the study of a defect (r²SCAN+rVV10, along one configuration coordinate) gives chromium incorporated on the tin sublattice in tetragonal Cd2SnSiAs4 in #82 a width of the defect's emission band at half its height, at 300 K of 0.19 eV and a defect's Huang-Rhys factor of 5.1.
the study of a defect (r²SCAN+rVV10, along one configuration coordinate) gives silver incorporated on the magnesium sublattice in cubic MgCd3Te4 in #215 a width of the defect's emission band at half its height, at 300 K of 0.23 eV and a defect's Huang-Rhys factor of 13.2.
the study of a defect (r²SCAN+rVV10, along one configuration coordinate) predicts that carbon incorporated on the sulfur sublattice in trigonal molybdenum sulfide selenide in #164 has a width of the defect's emission band at half its height, at 300 K of 0.09 eV.
the study of a defect (r²SCAN, along one configuration coordinate) gives hafnium incorporated on the zirconium sublattice in orthorhombic lead zirconate in #55 a width of the defect's emission band at half its height, at 300 K of 0.54 eV and a defect's Huang-Rhys factor of 18.6.